Simulation summary

Formula & Symmetry & Case & Method & Remark & Result \\
\hline
C26H38N2 & P-1 & - & r2SCAN+rVV10 & - & Vzz at the N nucleus -10.9 ×10²¹ V/m²; quadrupole asymmetry parameter for nitrogen 0.05; N quadrupolar coupling constant CQ (absolute value) 5.41 MHz; highest N NQR frequency 4.12 MHz \\
zinc-blende GaN & - & Sn replacing Ga & DFT-HSE06 & further charges may be stable & (0/+) level relative to the valence band maximum 2.98 eV; (0/+) level's depth below the conduction band minimum 0.03 eV \\
TbPS & Pnma & T = 300 K & DFT-r2SCAN & - & frequency at 50% cumulative lattice thermal conductivity 67 1/cm; frequency at 90% cumulative lattice thermal conductivity 146 1/cm \\
Sc₃Zn₂Ga & P4/mmm & - & DFT-r2SCAN & - & ρλ along the worst axis 16.8 ×10⁻¹⁶ Ω m² \\
W₇₂Mo₁₇B₁₁ glass & - & - & DFT-r2SCAN & a learned potential made the glass & volumetric mass density 16.325 g cm⁻³; CN_avg 12.534; bond length (mean) 2.814 angstrom; ΔE_form 0.289 eV/atom \\
La₃ZrAs₄ & Cmmm & - & r2SCAN+rVV10 & - & stiffness coefficient c44 35.6 GPa; stiffness coefficient c55 85.2 GPa; stiffness coefficient c66 36.5 GPa \\
ScInS₂ & R3̄m & (0001) slab, outermost layer half a plane of In, subsurface S, from the bulk band edges & DFT-r2SCAN & - & E_vac − E_CBM 3.5 eV \\
Ag₂CdO₄ & I4₁/a & T = 300 K & DFT-r2SCAN & - & frequency at 50% cumulative lattice thermal conductivity 57 1/cm; frequency at 90% cumulative lattice thermal conductivity 164 1/cm \\
CaZn₂O₃ & P3m1 & at p = 6 GPa & DFT-PBEsol & doubtful & direction-averaged optical dielectric constant 4.520; long-wavelength index of refraction (isotropic average) 2.126 \\
NbV₂Pt₈ & C2/m & - & DFT-r2SCAN & - & average net Bader charge per Nb atom 1.71 e; average net Bader charge per V atom 1.37 e; average net Bader charge per Pt atom -0.56 e \\
ZrNiRhPd & Pmmm & - & DFT-r2SCAN & - & mean Bader atomic volume of zirconium 12.1 Å³; mean Bader atomic volume of nickel 12.8 Å³; mean Bader atomic volume of rhodium 17.2 Å³; mean Bader atomic volume of palladium 16.8 Å³ \\
Sc₂RhZn & Pmma & - & DFT-r2SCAN & - & bandwidth of hyperbolic dispersion 0.00 eV; avg. Im ε_inter for λ from 800 to 2500 nm 34 \\
P₂I₂O₉ & Cc & - & DFT-r2SCAN & - & first-neighbor distance r(P–O) 1.53 angstrom; first-neighbor distance r(I–O) 1.73 angstrom \\
MgO(100) [Fm3̄m] grown on BaAgP(101̄0) [P6₃/mmc] & - & - & r2SCAN+rVV10 & - & work of interfacial separation 0.419 J/m²; shortest distance across the interface 2.45 angstrom; interface dipole Δ -0.489 eV \\
V₂NiPt₃ & Pmm2 & - & DFT-r2SCAN & - & first-neighbor distance r(V–Pt) 2.55 angstrom; first-neighbor distance r(Ni–Pt) 2.58 angstrom; first-neighbor distance r(V–Ni) 2.64 angstrom \\
Sc₂Pt₂In & P4/mbm & (201) slab, outermost layer Pt, subsurface Sc & DFT-r2SCAN & - & surface energy per unit area 1.2 J/m² \\